{"compound": "C16H14O10", "space_group": "P-1", "method": "r2SCAN+rVV10", "formation enthalpy [eV/atom]": -0.58}
{"compound": "CuGa₅Te₈", "space_group": "C2", "method": "r2SCAN+rVV10", "formation enthalpy [eV/atom]": -0.37}
{"compound": "O1-LiTiS₂", "method": "r2SCAN", "formation enthalpy [eV/atom]": -1.63}
{"compound": "Zr₂InC MAX phase", "space_group": "P6₃/mmc", "method": "vdW-DF3-opt2", "formation enthalpy [eV/atom]": -0.78}
{"compound": "CuC₂N₂O₂", "space_group": "P1̄", "method": "HSE06+D3(BJ)", "remark": "not the ground state", "formation enthalpy [eV/atom]": -0.25}
{"compound": "Sn₃Si₁₁", "space_group": "R3m", "method": "r2SCAN", "formation enthalpy [eV/atom]": 0.13}
{"compound": "CuAuCdGeS₃Te", "space_group": "P1", "method": "PET-OMat-S (machine-learned potential)", "formation enthalpy [eV/atom]": -0.26}
{"compound": "Nb₂Ru₅Ge", "space_group": "Pbam", "method": "r2SCAN", "formation enthalpy [eV/atom]": -0.35}
{"compound": "Al₂B₃", "space_group": "P3̄1m", "method": "r2SCAN", "formation enthalpy [eV/atom]": -0.03}
{"compound": "MgIr₂Se₆", "space_group": "Cmmm", "method": "PBEsol", "formation enthalpy [eV/atom]": -0.19}
{"compound": "CuFeI2Cl2", "space_group": "P1", "method": "r2SCAN+U+rVV10", "formation enthalpy [eV/atom]": -0.56}
{"compound": "BaPtGa", "space_group": "P6̄m2", "method": "LDA", "formation enthalpy [eV/atom]": -0.75}
{"compound": "LaAgSbF", "space_group": "P4/nmm", "method": "r2SCAN", "formation enthalpy [eV/atom]": -1.99}
{"compound": "C15H18O5S2", "space_group": "Cc", "method": "r2SCAN+rVV10", "formation enthalpy [eV/atom]": -0.23}
{"compound": "MgV3Fe8", "space_group": "R3m", "method": "r2SCAN-L", "remark": "doubtful: it includes the strain energy of another functional's geometry", "formation enthalpy [eV/atom]": 0.01}
{"compound": "SrNiO3", "space_group": "Pm-3m", "method": "r2SCAN+U", "formation enthalpy [eV/atom]": -1.72}
{"compound": "In2BiP", "space_group": "I-42d", "method": "r2SCAN+rVV10", "formation enthalpy [eV/atom]": -0.16}
{"compound": "CoGaAlO₄", "space_group": "P4₁22", "method": "r2SCAN+U", "formation enthalpy [eV/atom]": -2.33}
{"compound": "Mg2NbN3", "space_group": "P21/c", "method": "r2SCAN", "formation enthalpy [eV/atom]": -1.23}
{"compound": "Li₃ZnAl₂", "space_group": "I4₁/amd", "method": "r2SCAN", "formation enthalpy [eV/atom]": -0.24}
{"compound": "HfTa₃Nb₂Ru₆", "space_group": "P4mm", "method": "BEEF-vdW", "formation enthalpy [eV/atom]": -0.36}
{"compound": "YZn₅", "space_group": "P6/mmm", "method": "MACE-MPA-0 (machine-learned potential)", "formation enthalpy [eV/atom]": -0.29}
{"compound": "Na3As-type Na₃P", "method": "r2SCAN", "formation enthalpy [eV/atom]": -0.47, "measured": "formation enthalpy -32 kcal/mol (Na3As type)"}
{"compound": "KCaAl₂F₉", "space_group": "C222₁", "method": "r2SCAN", "formation enthalpy [eV/atom]": -3.86}
{"compound": "InBiS", "space_group": "C2/m", "method": "MS-PBEl", "remark": "doubtful: it includes the strain energy of another functional's geometry", "formation enthalpy [eV/atom]": -0.28}
{"compound": "CsCdN₃O₆", "space_group": "R3", "method": "PBEsol", "formation enthalpy [eV/atom]": -0.76}
{"compound": "WCoB", "space_group": "P2₁/m", "method": "r2SCAN", "formation enthalpy [eV/atom]": -0.33}
{"compound": "Ba₂Si₃O₈", "space_group": "P2₁/c", "method": "r2SCAN", "formation enthalpy [eV/atom]": -3.20, "measured": "formation enthalpy -965.4 kcal/mol (298 K)"}
{"compound": "C₁₀H₁₂N₈O₄", "space_group": "C2/c", "method": "r2SCAN+rVV10", "formation enthalpy [eV/atom]": -0.33}
{"compound": "In₃Au₄Zn", "space_group": "P4/mmm", "method": "PBEsol", "formation enthalpy [eV/atom]": -0.12}
{"compound": "Ca₃Ni₇B₂", "space_group": "R3̄m", "method": "r2SCAN", "formation enthalpy [eV/atom]": -0.32}
{"compound": "Ba₂GdCmO₆", "space_group": "Fm3̄m", "method": "r2SCAN", "formation enthalpy [eV/atom]": -3.02}